We ran r²SCAN+rVV10 with HSE06 band edges on a MgBr2(0001) [P-3m1]/AgScSe2(10-10) [P-3m1] heterostructure and found that its valence-band edge of MgBr2 above that of AgScSe2 is -2.25 eV and its conduction-band edge of MgBr2 above that of AgScSe2 is 1.86 eV.

When I-43d Sc4C3(100) on Ia-3 Ho2O3(100) is calculated with r²SCAN+rVV10 with HSE06 band edges (remark: 4f levels left out), the valence-band edge of Sc4C3 above that of Ho2O3 is 4.44 eV and the conduction-band edge of Sc4C3 above that of Ho2O3 is -0.13 eV.

When a MgSiAs2(001) [I-42d]/CdSnP2(100) [I-42d] heterostructure is calculated with r²SCAN+rVV10 with dielectric-dependent hybrid r²SCAN band edges (remark: not checked against measurements), the valence-band edge of MgSiAs2 above that of CdSnP2 is -0.07 eV and the conduction-band edge of MgSiAs2 above that of CdSnP2 is 0.62 eV.

When P-3m1 CaMg2As2(10-11) on P-4m2 InGaP2(100) [zincblende (110)] is calculated with r²SCAN+rVV10 with HSE06 band edges, the valence-band edge of CaMg2As2 above that of InGaP2 is 0.22 eV and the conduction-band edge of CaMg2As2 above that of InGaP2 is 0.29 eV.

We ran HSE06 hybrid DFT on a ZnS(110) [F-43m]/BeSe(110) [F-43m] heterostructure and found that its valence-band edge of ZnS above that of BeSe is -0.59 eV.

We ran r²SCAN+rVV10 with HSE06 band edges on I-42d CuAlS2(101) on P-3m1 HfS2(0001) and found that its valence-band edge of CuAlS2 above that of HfS2 is 0.764 eV and its conduction-band edge of CuAlS2 above that of HfS2 is 2.05 eV.

When a Sr2Si(100) [Pnma]/TaBO4(110) [I41/amd] heterostructure is calculated with r²SCAN+rVV10 with HSE06 band edges, the valence-band edge of Sr2Si above that of TaBO4 is 4.64 eV and the conduction-band edge of Sr2Si above that of TaBO4 is 0.139 eV.

When a RbLuSe2(10-14) [R-3m]/InS(010) [Pnnm] heterostructure is calculated with r²SCAN+rVV10 with HSE06 band edges, the valence-band edge of RbLuSe2 above that of InS is 0.26 eV and the conduction-band edge of RbLuSe2 above that of InS is 1.03 eV.

We ran r²SCAN+rVV10 with HSE06 band edges on a ZnS(100) [F-43m]/Cu2ZnGeS4(001) [I-42m] heterostructure and found that its valence-band edge of ZnS above that of Cu2ZnGeS4 is -0.0977 eV and its conduction-band edge of ZnS above that of Cu2ZnGeS4 is 1.64 eV.

We ran r²SCAN+rVV10 with HSE06 band edges on a Hf2N2S(0001) [P-3m1]/CaZn2P2(0001) [P-3m1] heterostructure and found that its valence-band edge of Hf2N2S above that of CaZn2P2 is -0.93 eV and its conduction-band edge of Hf2N2S above that of CaZn2P2 is -0.68 eV.

We ran r²SCAN+rVV10 with HSE06 band edges on 4H SiC(10-10) on Cmcm CaSO4(001) and found that its valence-band edge of SiC above that of CaSO4 is 3.23 eV and its conduction-band edge of SiC above that of CaSO4 is -1.84 eV.

We ran r²SCAN+rVV10 on a CuGaSe2(110) [I-42d]/ZnGeAs2(110) [I-42d] heterostructure (remark: not checked against measurements) and found that its valence-band edge of CuGaSe2 above that of ZnGeAs2 is -0.07 eV and its conduction-band edge of CuGaSe2 above that of ZnGeAs2 is -0.09 eV.

When a ScAl3N4(010) [Cm] [wurtzite (11-20)]/CuAlS2(101) [I-42d] heterostructure is calculated with r²SCAN+rVV10 with HSE06 band edges, the valence-band edge of ScAl3N4 above that of CuAlS2 is -0.76 eV and the conduction-band edge of ScAl3N4 above that of CuAlS2 is 1.14 eV.

When a RbSmSe2(0001) [R-3m]/Si(111) [Fd-3m] heterostructure, fit 2 is calculated with r²SCAN+rVV10 with HSE06 band edges (remark: 4f levels left out), the valence-band edge of RbSmSe2 above that of Si is 0.396 eV and the conduction-band edge of RbSmSe2 above that of Si is 1.79 eV.

We ran r²SCAN+rVV10 with HSE06 band edges on Pm-3m SrTiO3(100) on Pnma Cs2S(001) and found that its valence-band edge of SrTiO3 above that of Cs2S is -2.11 eV and its conduction-band edge of SrTiO3 above that of Cs2S is -2.00 eV.

We ran r²SCAN+rVV10 on a CuGaTe2(103) [I-42d]/AgGaSe2(103) [I-42d] heterostructure (remark: not checked against measurements) and found that its valence-band edge of CuGaTe2 above that of AgGaSe2 is 0.82 eV and its conduction-band edge of CuGaTe2 above that of AgGaSe2 is 0.61 eV.

We ran r²SCAN+rVV10 with HSE06 band edges on P63/mmc Sc2O2S(0001) on F-43m InP(100) and found that its valence-band edge of Sc2O2S above that of InP is -1.41 eV and its conduction-band edge of Sc2O2S above that of InP is 0.451 eV.

We ran r²SCAN+rVV10 with HSE06 band edges on a TiO2(112) [I41/amd]/WO3(001) [P4/nmm] heterostructure and found that its valence-band edge of TiO2 above that of WO3 is 0.23 eV and its conduction-band edge of TiO2 above that of WO3 is 2.16 eV.

When an Ag2BaSnS4(010) [I222]/Ba3P14(011) [P21/c] heterostructure is calculated with r²SCAN+rVV10 with HSE06 band edges, the valence-band edge of Ag2BaSnS4 above that of Ba3P14 is 0.138 eV and the conduction-band edge of Ag2BaSnS4 above that of Ba3P14 is -0.976 eV.

We ran r²SCAN+rVV10 with HSE06 band edges on an AlGa3N4(010) [Cm] [wurtzite (11-20)]/TlSe(110) [I4/mcm] heterostructure and found that its valence-band edge of AlGa3N4 above that of TlSe is -1.69 eV and its conduction-band edge of AlGa3N4 above that of TlSe is 1.52 eV.

We ran r²SCAN+rVV10 with HSE06 band edges on a BaSe3(100) [P-421m]/Cs2PtC2(11-20) [P-3m1] heterostructure and found that its valence-band edge of BaSe3 above that of Cs2PtC2 is -1.17 eV and its conduction-band edge of BaSe3 above that of Cs2PtC2 is -0.83 eV.

We ran r²SCAN+rVV10 with HSE06 band edges on a LiF(100) [Fm-3m]/HoN(100) [Fm-3m] heterostructure (remark: 4f levels left out) and found that its valence-band edge of LiF above that of HoN is -6.23 eV and its conduction-band edge of LiF above that of HoN is 4.79 eV.

When a Sr3SiO(010) [Pnma]/HfZrO4(001) [P-1] [baddeleyite (001)] heterostructure is calculated with r²SCAN+rVV10 with HSE06 band edges, the valence-band edge of Sr3SiO above that of HfZrO4 is 5.01 eV and the conduction-band edge of Sr3SiO above that of HfZrO4 is 0.324 eV.

We ran r²SCAN+rVV10 with HSE06 band edges on a KF(100) [Fm-3m]/LiCoO2(0001) [R-3m] heterostructure, fit 2 and found that its valence-band edge of KF above that of LiCoO2 is -3.46 eV and its conduction-band edge of KF above that of LiCoO2 is 0.684 eV.